Simulation summary

## Ir10Au22Be15 (space group Pm, No. 6)
DFT-r2SCAN results
net moment: 0.00 μB per formula unit

## CoTi2O4 (space group Fd-3m, No. 227)
DFT (LDA) results
remark: another spin order may be lower
net moment: 1.60 μB per formula unit

## CuFeO3 (space group R-3)
r2SCAN+U results
net moment: 3.0 μB per formula unit

## SrRu2As2 (space group I4/mmm)
DFT-r2SCAN results
net moment: 0.00 μB per formula unit

## tin selenohypodiphosphate (space group C2/m, No. 12)
optB86b-vdW results
net moment: 0.00 μB per formula unit

## La2Fe3Ge5 (space group C2/m, No. 12)
DFT-r2SCAN results
net moment: 0.00 μB per formula unit

## Sr8Ir4CoCu3 (space group R3m, No. 160)
DFT-PBEsol results
remark: another spin order may be lower
net moment: 1.91 μB per formula unit

## CoCuO4 (space group I41md)
DFT (LDA) results
remark: another spin order may be lower
net moment: 1.89 μB per formula unit